Ta2Te3S (P-3m1) by r2SCAN+rVV10 (remark: the magnetic order is undecided) => total spin moment 1.48 μB per formula unit
MnSbTa (F-43m) by r2SCAN => net magnetic moment 1.00 μB per formula unit
As2O7Ti (P21/c) by HSE06 => net magnetic moment per formula unit 0.00 μB
Ba31O30(OH)Br (Cm) by PBE0 => total spin moment 0.00 μB/formula unit
CdCuO6Se2 (P21/c) by HSE06 (remark: in its own antiferromagnetic order) => total spin moment per formula unit 0.00 μB
Mg2Ta2VO8 (C2/c) by r2SCAN => net moment per formula unit 0.00 μB
B10Ba2H2Na2O19 (C2) by r2SCAN => net magnetic moment 0.00 μB/formula unit
Al2TiTe5 (P63/mmc) by r2SCAN+rVV10 => total spin moment 0.00 μB/formula unit
Mn2Se4Si (Cmmm) by optB86b-vdW+SOC => total magnetic moment per formula unit 0.00 μB
CsTaB2O6 (Cm) by r2SCANh => net magnetic moment per formula unit 0.00 μB
CsRb2P (P63/mmc) by r2SCAN+rVV10 => magnetic moment 0.00 μB/formula unit
chalcopyrite P2SnZn by r2SCAN+rVV10 => magnetic moment 0.00 μB per formula unit
In4La3Mg7 (Immm) by r2SCAN => total spin moment per formula unit 0.00 μB
Y5C (P63/mmc) by r2SCAN (remark: the magnetic order is undecided) => total magnetic moment per formula unit 0.44 μB
Al2S4Sn (Cccm) by r2SCAN+rVV10 => total magnetic moment 0.00 μB per formula unit
MoO3 (R3c) by r2SCAN+rVV10 => total magnetic moment 0.00 μB per formula unit
CaPt4Sn12 (Im-3) by r2SCAN => net moment per formula unit 0.00 μB
CaAl2Te4 (R-3m) by optB88-vdW => net moment 0.00 μB per formula unit
Cu9NaSi3 (C2/m) by r2SCAN => total magnetic moment per formula unit 0.00 μB
CsRhF6 (R-3) by r2SCAN => magnetic moment 0.00 μB/formula unit
GdScS3 (Pnma) by BEEF-vdW (remark: in its own antiferromagnetic order) => net moment 0.00 μB/formula unit
MnPdF4 (I4/mcm) by PBE+U => total magnetic moment 0.00 μB/formula unit
Cr3O8Zn3 (R-3m) by PBEsol => total spin moment 8.00 μB/formula unit
L10 NiPt (P4/mmm) by AM05 => total magnetic moment 1.07 μB per formula unit